Simulation summary

Compound	Space group	Method	Result
C2Si	P3m1	GGA-PBE	unit-cell volume (Z = 2) 54.20 Å³; volume per atom 9.034 Å³
TlInPBi	Cc	B3LYP	cell volume (16 atoms) 549.1 Å³; volume per atom 34.32 Å³
strontium tungsten oxide (SrWO4)	R-3m	r2SCAN meta-GGA	cell volume (hexagonal axes, Z = 3) 218.2 Å³; volume per atom 12.12 Å³
MgZn3Te4	R3m	HSE06 hybrid DFT	unit cell volume (hexagonal axes) 723.7 Å³; number of formula units Z 3; volume per atom 30.15 Å³
In7PSb6	I-4m2	SevenNet-0 (machine-learned potential)	unit-cell volume 979.5 Å³; number of atoms in the cell 28
CuSnBi	P-43m	r2SCAN meta-GGA	unit-cell volume (12 atoms) 291.5 Å³; volume per atom 24.29 Å³
Ge2Si	Imma	r2SCAN meta-GGA	unit cell volume (12 atoms) 261.8 Å³
SnGeO4	Cmmm	GGA-PBEsol	volume of the conventional unit cell 129.5 Å³; number of formula units Z 2
Hf2Zr3Ir3N	P6_3/mcm	r2SCAN meta-GGA	unit cell volume (Z = 2) 306.0 Å³
half-Heusler FeNiSb	-	r2SCAN meta-GGA	cell volume V 197.5 Å³; number of formula units Z 4
Y7In2Se3	C2/m	SevenNet-l3i5 (machine-learned potential)	volume of the unit cell 654.5 Å³; number of formula units Z 2
C4S6	P2_1/c	r2SCAN+rVV10	cell volume (Z = 2) 379.6 Å³; volume per atom 18.98 Å³